First-principles data

* half-Heusler LiAlSn (F-43m): AM05 (remark: doubtful: the gap is so narrow that the bands may be crossed or inverted) calculated band gap 0.11 eV
* BiO2 (C2/c), +1.5% biaxial strain in the (100) plane: HSE06 hybrid DFT calculated band gap 2.25 eV [experimental value: unstrained BiO2 (monoclinic, C2/c): optical gap = 2.0 eV (powder, UV-Vis diffuse reflectance)]
* orthorhombic Cu2HgGeSe2Te2 (No. 42), +0.8% equibiaxial strain in (010): r2SCAN+SOC calculated band gap 0.00 eV
* AgPtPS2 (Cmc21): HSE06 hybrid DFT calculated band gap 0.91 eV
* tetragonal yttrium copper nickel phosphide (YCuNiP2) (No. 119): rSCAN calculated band gap 0.00 eV
* triclinic C14H16O2 (No. 2): HSE06 hybrid DFT calculated band gap 5.69 eV
* ZrO(CO3) (P21/c): r2SCAN meta-GGA calculated band gap 4.19 eV
* NbGa2Al (I4/mmm): r2SCAN meta-GGA calculated band gap 0.00 eV
* InGa2Al2P5 (Imm2): HSE06 hybrid DFT calculated band gap 2.14 eV
* cubic cesium vanadium nitride (CsVN2) (No. 227): HSE06 hybrid DFT calculated band gap 1.26 eV
* hexagonal yttrium manganese oxide (YMn3O5) (No. 194): HSE06 hybrid DFT calculated band gap 1.72 eV
* tetragonal magnesium cobalt silicide (Mg2Co2Si) (No. 127), same cell size and shape as Mg2Co2Ge: HSE06 hybrid DFT calculated band gap 0.00 eV
* tetragonal magnesium beryllium telluride (MgBeTe2) (No. 122): DD-RSH-CAM with spin-orbit coupling calculated band gap 2.97 eV
* Rb4RhTeCl12 (P4/mmm): HSE06 hybrid DFT calculated band gap 0.00 eV
* orthorhombic Ag2SnTe2Se (No. 36): HSE06 hybrid DFT calculated band gap 0.52 eV
* CrOCl (Pmmn): HSEsol calculated band gap 3.27 eV [experimental value: band gap = 2.8 eV]